Computed values

Crystal & Symmetry & Theory & Remark & Result \\
\hline
Sc₄Sb₃Se & Cmmm, #65 & r2SCAN+SOC & - & conventional cell volume (Z = 2) 387.0 Å³; volume per atom 24.19 Å³ \\
Zr₅CoAl₃ intermetallic & P6₃/mcm, #193 & PBE & - & conventional cell volume (Z = 2) 352.6 Å³ \\
Cu₇Al intermetallic & R3̄m, #166 & EAM (force field) & - & conventional cell volume (hexagonal axes) 292.4 Å³; number of atoms in the cell 24 \\
Ti2Cu5Pd & I4/mmm & HSE06 & doubtful & conventional cell volume 223.0 Å³; number of formula units Z 2 \\
Ag16FeAl7B8O32 & P1 & r²SCAN & - & conventional cell volume (64 atoms) 698.9 Å³ \\
orthorhombic antimony(III) selenide & - & rev-vdW-DF2 & - & conventional cell volume 547.2 Å³; number of formula units Z 4 \\
MgCdF₄ (magnesium cadmium fluoride) & Cmmm, #65 & PET-MAD-S 1.6 (machine-learned potential) & - & conventional cell volume 156.4 Å³; number of formula units Z 2 \\
TiW2B4 & Pmma & r²SCAN & - & conventional cell volume 133.6 Å³; number of atoms in the cell 14 \\
rock-salt HfN & Fm-3m & r²SCAN & - & conventional cell volume 91.81 Å³; number of atoms in the cell 8 \\
Ra₂LaBiO₆ (radium lanthanum bismuth oxide) & R3̄, #148 & PBEsol & - & conventional cell volume (hexagonal axes) 518.2 Å³; number of atoms in the cell 30; volume per atom 17.27 Å³ \\
Ir₄B (iridium boride) & P2₁/m, #11 & r²SCAN & - & conventional cell volume (Z = 2) 128.5 Å³; volume per atom 12.85 Å³ \\
MnFeAs & P-62m & PET-OMat-S (machine-learned potential) & - & conventional cell volume 118.0 Å³; number of formula units Z 3 \\